First-principles data

[r²SCAN shifted to the HSE06 gap] Gd2CF2 (P-3m1, #164): real part of the refractive index at 589 nm with the electric field perpendicular to c = 3.47, index of refraction along c at a wavelength of 589 nm = 2.82
[DFT (r2SCAN)] NbNi2 (Immm, #71): minimum optical phonon frequency ω_min at the Γ point (imaginary modes negative) = 169.6 1/cm
[r²SCAN with HSE06 band edges] Al4SiC4 (P63mc, #186), P-for-Si substitution (PSi), in the growth that favours it most: energy of formation for net charge +1 with the electron chemical potential at the VBM = 0.40 eV, energy of formation for net charge 0 with the electron chemical potential at the VBM = 2.31 eV
[r²SCAN+rVV10 and r²SCAN] pyrite-type CdSe2: average LO phonon energy = 18 meV
[DFT (r2SCAN)] ScNi12 (I4/mmm, #139): Drude plasma frequency = 4.04 eV, root-mean-square Fermi velocity = 2.20 ×10⁵ m/s, bulk resistivity × electron mean free path = 9.96 ×10⁻¹⁶ Ω m², smallest intraband plasma frequency = 3.89 eV, Drude plasma energy (maximum over directions) = 4.32 eV, resistivity × MFP along the best axis = 8.61 ×10⁻¹⁶ Ω m²
[DFT (r2SCAN)] Ba8La15TiO32 (C2/m, #12): B_0 = 92 GPa
[r²SCAN + SOC] MgZn2P2 (P-3m1, #164) (remark: The undoped crystal's own electrons and holes change the coefficient by 10 μV/K or more up to 10¹⁸ per cm³ at 900 K, and the second set's often at heavier doping and lower temperature too. Those values hang on the gap, and on giving electrons and holes the same relaxation time. r2SCAN usually makes a gap too narrow. HSE06 gives these bands a gap of 1.22 eV): 600 K conductivity-to-relaxation-time ratio (undoped) = 0.0017 ×10¹⁸ per Ω m s, 900 K conductivity-to-relaxation-time ratio (undoped) = 0.062 ×10¹⁸ per Ω m s
[MACE-MPA-0+D3(BJ) (machine-learned potential)] Bi2S2Te (R-3m, #166), two-dimensional crystal, 2 layers: cleavage energy = 0.29 J m⁻²
[DFT (r2SCAN)] AgPdO2 (I4122, #98): E_hull = 68 meV/atom, cohesive energy (E_coh) = 3.53 eV/atom, calculated density = 7.58 g cm⁻³
[r²SCAN+rVV10] V3WSe8 (Cm, #8): E_hull = 21 meV/atom, cohesive energy (E_coh) = 4.51 eV/atom, calculated density = 6.53 g cm⁻³, energy of formation including the spin-orbit interaction = -0.770 eV/atom
[DFT-PBEsol] alpha-La2W2O9, temperature: 300: κ_L in the highest-conductivity direction (BTE, PBEsol, 300 K) = 2.32 W/m·K, average lattice thermal conductivity of the isotopically pure crystal at 300 K (BTE, PBEsol) = 1.87 W/m·K, four-phonon scattering fraction for heat-carrying phonons at 300 K (BTE, PBEsol) = 9.8 %, thermal-conductivity-weighted median phonon mean free path Λ_50 at 300 K (Boltzmann transport, PBEsol) = 12.3 nm, κ_lat (a axis, 300 K, PBEsol BTE) = 2.05 W/m·K, lattice thermal conductivity along the b axis at 300 K from the Boltzmann transport equation with PBEsol = 1.57 W/m·K
[DFT (r2SCAN)] MnRuSn4 (I422): average volume per atom = 20.0 Å³/atom
[hybrid DFT (HSE06)] Rb3AgSe2 (R-3c, #167): calculated band gap = 2.87 eV
[hybrid DFT (HSE06)] Ba4Ti11O26 (P1): calculated band gap = 4.20 eV
[DFT (r2SCAN)] BaAgF5 (C2/c): mean atoms-in-molecules (AIM) charge on Ag = 1.51 e, mean atoms-in-molecules (AIM) charge on Ba = 1.76 e, mean atoms-in-molecules (AIM) charge on F = -0.65 e
[DFT (r2SCAN)] ordered Ta0.5Nb0.5C (P-3m1, #164) (remark: doubtful): mean density of states in a window of roughly ±0.2 eV centred on E_F = 0.466 states/eV per atom
[r²SCAN + SOC] LiCu2AsSe4 (I-42m, #121): r2SCAN band gap with spin-orbit coupling = 0.18 eV
[DFT (r2SCAN)] α-gallium oxyhydroxide, at 300 K: lattice thermal conductivity along the a axis within a single 100 nm grain = 5.4 W/m·K, κ_L along b in a single 100 nm grain = 12 W/m·K, lattice thermal conductivity κ_L of an individual 100 nm crystallite along the c axis = 5.4 W/m·K
[r²SCAN+U] FeIn2SbO7 (Imma, #74) (remark: without LO-TO splitting): highest optical phonon frequency at Γ = 866 1/cm
[r²SCAN+rVV10] Cs3Y2BiSe6 (C2/m, #12): CBM effective mass = 0.58 mₑ
[DFT (r2SCAN)] UIr2Si2 (I4/mmm, #139): shear modulus = 120 GPa, Young's modulus E = 296 GPa, transverse contraction ratio = 0.24, calculated density = 13.6 g cm⁻³, B = 187 GPa, universal anisotropic index = 0.13
[PBEsol+DMFT] CrIrTe (Cmcm, #63), at 4 GPa: maximum long-time d-shell magnetic moment in the paramagnetic phase = 0.213 μ_B, largest instantaneous d-shell moment m_inst = 1.993 μ_B, quasiparticle mass enhancement factor m*/m_b = 1.234
[SevenNet-0 (machine-learned potential)] LiBi3O8 (C2/m, #12): minimum optical phonon frequency ω_min at the Γ point (imaginary modes negative) = -99.71 1/cm
[r²SCAN+U] Ag7CrF12 (R-3, #148): E_f = -1.55 eV/atom
[DFT (r2SCAN)] Ra2CdReO6 (Fm-3m, #225): average volume per atom = 15.0 Å³/atom
[r²SCAN shifted to the HSE06 gap] Rb2KNbOF5 (I4mm): real part of the refractive index at 589 nm with the electric field perpendicular to c = 1.49, index of refraction along c at a wavelength of 589 nm = 1.59
[DFT (r2SCAN)] ErMn2Ge2 (I4/mmm, #139): mean atoms-in-molecules (AIM) charge on Er = 1.63 e, mean atoms-in-molecules (AIM) charge on Mn = 0.39 e, mean atoms-in-molecules (AIM) charge on Ge = -1.21 e
[r²SCAN+U shifted to the HSE06 gap] NiCrSbO6 (P42nm, #102): refractive index in the long-wavelength limit = 3.38, high-frequency dielectric constant = 11.4, real part of the complex refractive index at 589 nm = 2.97, birefringence in the long-wavelength limit = 0.406, birefringence Δn at 589 nm = 0.821, optical absorption edge at 1 μm⁻¹ (direct transitions only) = 1.06 eV
[DFT (r2SCAN)] KPo4Te3 (Pm-3m, #221): photon-energy span of the optically clear window above the lowest-lying plasmon mode = 0.75 eV, spectral width of the hyperbolic region = 0.00 eV, CIELAB chroma = 1, CIELAB lightness = 98, a* (+ red, − green) = 0.00, colour coordinate b* = 1
[DFT (r2SCAN)] Ti5V2C3 (R-3m, #166), O-for-C substitution (O_C) (site 1 of 2), 1 in 12: unit-cell parameter a = 2.984 Å, lattice constant c = 49.49 Å, mean dopant-site bond length (CN = 6) = 2.133 Å, change in average atomic volume = -0.023 %
[r²SCAN+rVV10] Ca0.257Pb0.743Te (Fm-3m, #225), random solid solution: E_f = -0.85 eV/atom
[PBEsol+DMFT] BaPd2SnSb (P21/m, #11), (010)-oriented surface, 4.7 Å film: maximum long-time d-shell magnetic moment in the paramagnetic phase = 0.020 μ_B, largest instantaneous d-shell moment m_inst = 0.650 μ_B, quasiparticle mass enhancement factor m*/m_b = 1.009